Calculated properties

crystal; space group; theory; result
tetragonal CaRhIn5; P4/mmm; r2SCAN; "interband ε2 (0.5 eV) 41; interband ε2 (0.75 eV) 35; interband ε2 (1 eV) 44; interband ε2 (1.25 eV) 38; interband ε2 (1.5 eV) 39; interband ε2 (2 eV) 23"
monoclinic SrIr2Sb2; P2_1/m; r2SCAN; "interband ε2 (0.5 eV) 54; interband ε2 (0.75 eV) 39; interband ε2 (1 eV) 34; interband ε2 (1.25 eV) 27; interband ε2 (1.5 eV) 21; interband ε2 (2 eV) 13"
CuAg12In3; P4/mmm; r2SCAN; "interband ε2 (3 eV) 6.1; interband ε2 (5 eV) 3.3"
tetragonal SrAg2Sb2; I4/mmm; r2SCAN+rVV10; "interband ε2 (0.5 eV) 14; interband ε2 (0.75 eV) 15; interband ε2 (1 eV) 17; interband ε2 (1.25 eV) 17; interband ε2 (1.5 eV) 20; interband ε2 (2 eV) 9.7"
tetragonal CePa8; I4/mmm; r2SCAN; "interband ε2 (3 eV) 22; interband ε2 (5 eV) 9.6"
hexagonal ZrTiGa; P6_3/mmc; r2SCAN; "interband ε2 (3 eV) 14; interband ε2 (5 eV) 7.8"
NbPd2Pt2; C2/m; r2SCAN; "interband ε2 (3 eV) 26; interband ε2 (5 eV) 7.8"
tetragonal BaAg4Sb2; P4_2/mnm; r2SCAN; "interband ε2 (3 eV) 13; interband ε2 (5 eV) 5.9"
orthorhombic YHfIr; Pnma; r2SCAN; "interband ε2 (0.5 eV) 66; interband ε2 (0.75 eV) 36; interband ε2 (1 eV) 21; interband ε2 (1.25 eV) 17; interband ε2 (1.5 eV) 17; interband ε2 (2 eV) 16"
RhSi; P21/c; r2SCAN; "interband ε2 (0.5 eV) 0.82; interband ε2 (0.75 eV) 9.9; interband ε2 (1 eV) 20; interband ε2 (1.25 eV) 28; interband ε2 (1.5 eV) 24; interband ε2 (2 eV) 20"
cubic Sc6Rh7Al16; Fm-3m; r2SCAN; "interband ε2 (3 eV) 11; interband ε2 (5 eV) 9.9"
rhombohedral Sr3Pd7Cu2; R-3m; r2SCAN; "interband ε2 (3 eV) 10; interband ε2 (5 eV) 5.6"
tetragonal LaPd4S2; P4_2/mnm; r2SCAN; "interband ε2 (3 eV) 11; interband ε2 (5 eV) 6.9"
orthorhombic La3Ni2Pt2Ge4; Immm; r2SCAN; "interband ε2 (3 eV) 12; interband ε2 (5 eV) 9.0"
orthorhombic V3WMo8; Immm; r2SCAN; "interband ε2 (3 eV) 21; interband ε2 (5 eV) 18"
hexagonal Ta4ZnSiC2; P-6m2; r2SCAN; "interband ε2 (0.5 eV) 69; interband ε2 (0.75 eV) 52; interband ε2 (1 eV) 45; interband ε2 (1.25 eV) 35; interband ε2 (1.5 eV) 29; interband ε2 (2 eV) 19"
tetragonal Ca2Zn; I4/mmm; r2SCAN; "interband ε2 (0.5 eV) 61; interband ε2 (0.75 eV) 28; interband ε2 (1 eV) 18; interband ε2 (1.25 eV) 14; interband ε2 (1.5 eV) 14; interband ε2 (2 eV) 5.2"
monoclinic Sr3Mg2Bi4; C2/m; r2SCAN+rVV10; "interband ε2 (3 eV) 18; interband ε2 (5 eV) 6.4"
orthorhombic Ag3Cd4; Immm; r2SCAN; "interband ε2 (0.5 eV) 10; interband ε2 (0.75 eV) 3.7; interband ε2 (1 eV) 3.0; interband ε2 (1.25 eV) 8.8; interband ε2 (1.5 eV) 16; interband ε2 (2 eV) 15"
orthorhombic Sr6In5Sn; Cmmm; r2SCAN; "interband ε2 (0.5 eV) 58; interband ε2 (0.75 eV) 32; interband ε2 (1 eV) 23; interband ε2 (1.25 eV) 20; interband ε2 (1.5 eV) 17; interband ε2 (2 eV) 9.2"
tetragonal Ga2BiAs; P-4m2; r2SCAN+rVV10; "interband ε2 (3 eV) 12; interband ε2 (5 eV) 11"
Sc2Zn2Ga; Cmmm; r2SCAN; "interband ε2 (0.5 eV) 67; interband ε2 (0.75 eV) 37; interband ε2 (1 eV) 19; interband ε2 (1.25 eV) 17; interband ε2 (1.5 eV) 15; interband ε2 (2 eV) 13"
tetragonal CaAgBi2; P4/mmm; r2SCAN+rVV10; "interband ε2 (3 eV) 8.0; interband ε2 (5 eV) 5.8"
tetragonal LaSc2Ru; P4/mmm; r2SCAN; "interband ε2 (0.5 eV) 50; interband ε2 (0.75 eV) 45; interband ε2 (1 eV) 32; interband ε2 (1.25 eV) 29; interband ε2 (1.5 eV) 32; interband ε2 (2 eV) 20"